HSE gives Cd6K3Rb3AsP5 (P31m) a cell volume V (Z = 1) of 534.3 Å³.

PET-OMat-S (machine-learned potential) predicts that HgBe3S2Se2 (R3m) has a unit-cell volume (hexagonal axes) of 442.6 Å³, a number of formula units Z of 3 and a volume per atom of 18.44 Å³.

r2SCAN+U, at 300 K with vibrations gives cubic Co3O4 a cell volume of 535.4 Å³ and a number of atoms in the cell of 56.

r²SCAN gives AlIn2N3 (Immm) a unit cell volume of 135.4 Å³ and a number of formula units Z of 2.

r²SCAN gives NbTcSi (P-62m) a unit-cell volume of 132.8 Å³, a number of formula units Z of 3 and a volume per atom of 14.75 Å³.

r²SCAN gives AlCr2 (I4/mmm) a unit cell volume of 80.22 Å³, a number of atoms in the cell of 6 and a volume per atom of 13.37 Å³.

r²SCAN predicts that Ba8In2Ga (C2/m) has a cell volume V (22 atoms) of 1009 Å³.

optB88-vdW gives AlInV4C2 (P-6m2) a cell volume of 101.9 Å³ and a number of formula units Z of 1.

PET-OMat-S+D3(BJ) (machine-learned potential) predicts that cubic BAs has a cell volume V (8 atoms) of 108.7 Å³ and a volume per atom of 13.59 Å³.

r²SCAN gives BaPt3Ge (P4/nmm) a unit cell volume (Z = 2) of 204.1 Å³.

r²SCAN gives Ga2CuNb (P4/mmm) a unit cell volume (Z = 1) of 58.64 Å³.

GGA-PBEsol gives NiGe (P4/nmm) a conventional cell volume (4 atoms) of 51.11 Å³.